Computed values

| formula | symmetry | theory | result |
|---|---|---|---|
| AgAl₃ | C2/c | HISS | cell volume V (16 atoms) 266.0 Å³ |
| ordered Al₀.₅Ga₁.₅SeSTe | P1 | hybrid DFT (HSE06) | cell volume V (10 atoms) 276.5 Å³ |
| Pb₃CdSe₄ | C2/m | hybrid DFT (HSE06) | cell volume V (Z = 2) 444.0 Å³; volume per atom 27.75 Å³ |
| CdSe | P4₂/mnm | optB88-vdW | cell volume V (8 atoms) 249.6 Å³ |
| V₁₂AuAl₃ | Pmmm | DFT (r2SCAN) | cell volume V (Z = 1) 224.8 Å³; volume per atom 14.05 Å³ |
| VFe | Pm-3m | DFT-PBEsol | cell volume V (2 atoms) 22.88 Å³; volume per atom 11.44 Å³ |
| ordered InGa₀.₅Al₀.₅O₃ | P-6m2 | DFT-PBE | cell volume V 115.8 Å³; number of atoms in the cell 10; volume per atom 11.58 Å³ |
| ordered ScTe₀.₅Se₁.₅ | P1 | SOGGA | cell volume V (12 atoms) 291.1 Å³; volume per atom 24.26 Å³ |
| CaHfN₂ | Pmmn | PET-OMat-S (machine-learned potential) | cell volume V (Z = 2) 127.3 Å³ |
| Pt₃Ru₃GeSi₂ | P-62m | DFT (r2SCAN) | cell volume V 128.9 Å³; number of formula units Z 1 |
| Cd₄OS₃ | Pmn2₁ | DFT (r2SCAN) | cell volume V 363.0 Å³; number of atoms in the cell 16; volume per atom 22.69 Å³ |
| CuO₂ | R-3m | DFT (LDA) | cell volume V (hexagonal axes, 9 atoms) 83.70 Å³ |